DFT results

compound; space group; case; method; remark; result
monoclinic Cu2S3Si; -; sheared by +1.8% between the [100] and [010] axes; DFT-HSE06; -; "mean nearest-neighbour distance 2.178 angstrom; minimum first-shell distance around Si 2.089 angstrom; maximum first-shell bond length around silicon 2.237 angstrom"
PtS4Se2Ti2; C2/m; using the Sn2PtS4Se2 cell parameters; r2SCAN+D3(BJ); -; "mean nearest-neighbour distance 2.417 angstrom; average distance from the Ti site to its 6 nearest neighbors 2.501 angstrom"
GaIn6P7; R3m; using the In6GaAs7 cell parameters; DFT-r2SCAN; -; "mean nearest-neighbour distance 2.598 angstrom; average distance from the P site to its 4 nearest neighbors 2.621 angstrom"
As2GaIn3P2; Amm2; sheared by +2.25% between the [100] and [010] axes; DFT-HSE06; -; "mean nearest-neighbour distance 2.502 angstrom; minimum first-shell distance around P 2.466 angstrom; maximum first-shell bond length around phosphorus 2.588 angstrom"
GeLiRuTa; F-43m; using the LiTaRuSn cell parameters; DFT-r2SCAN; -; "mean nearest-neighbour distance 2.727 angstrom; average distance from the Ge site to its 8 nearest neighbors 2.727 angstrom"
O3V; R-3m; -; DFT-r2SCAN; doubtful; "mean nearest-neighbour distance 1.835 angstrom; average distance from the V site to its 6 nearest neighbors 1.835 angstrom"
NiPSe3; C2/m; 2D form, 2L; r2SCAN+rVV10; not the ground state; "mean nearest-neighbour distance 2.272 angstrom; vertical height h between the lowest and highest atoms 9.817 angstrom; average interlayer distance d 6.622 angstrom"
AlAu2Ca2Ga3; Cm; uniaxial ε_[100] = +3.6%, ε_⊥ = 0; DFT-r2SCAN; -; "mean nearest-neighbour distance 2.746 angstrom; minimum first-shell distance around Al 2.632 angstrom; maximum first-shell bond length around aluminum 2.951 angstrom"
NiAgCu4; P-3m1; (10-10) surface, 9.0 Å film; DFT-r2SCAN; -; "mean nearest-neighbour distance 2.463 angstrom; film thickness (nucleus to nucleus) 7.687 angstrom; min. internuclear distance 2.410 angstrom"
CoTi3Cu4; P4mm; +1.8% shear strain between [110] and [001]; DFT-r2SCAN; -; "mean nearest-neighbour distance 2.550 angstrom; minimum first-shell distance around Ti 2.582 angstrom; maximum first-shell bond length around titanium 2.887 angstrom"
Cd5Se6Zn; P31m; (10-10) facet, t_film = 12.8 Å; DFT-r2SCAN; -; "mean nearest-neighbour distance 2.551 angstrom; film thickness (nucleus to nucleus) 11.25 angstrom; min. internuclear distance 2.425 angstrom"
CaAuGa; Pnma; +5.4% shear strain between [001] and [100]; DFT-r2SCAN; -; "mean nearest-neighbour distance 2.773 angstrom; minimum first-shell distance around Ca 3.021 angstrom; maximum first-shell bond length around calcium 3.838 angstrom"